Calculated properties

r²SCAN gives KTl₃Br₄ (No. 221) a crystallographic density Dx of 5.445 g/cm³, an average distance from each atom to its closest neighbor of 3.334 Å, a lattice constant a of 6.667 Å, a mean interatomic distance between potassium and its 6 nearest neighbouring atoms of 3.334 Å and a mean interatomic distance between thallium and its 6 nearest neighbouring atoms of 3.334 Å.
GGA-PBEsol gives MoIr₃ (No. 63) a crystallographic density Dx of 19.65 g/cm³, an average distance from each atom to its closest neighbor of 2.696 Å, a lattice constant a of 5.480 Å, a cell length b of 9.494 Å, a unit-cell edge length c of 4.369 Å and an avg. NN distance at the Mo site (12 neighbors) of 2.720 Å.